formula  space group  case  method  median mean free path Λ of thermal energy carriers [nm]  median group speed of heat-conducting phonon modes [km s⁻¹]  median relaxation time of heat-carrying phonons [ps]
ScIn$_{2}$CrO$_{6}$  R3, No. 146  T/K = 300  r²SCAN+U  110  3.5  24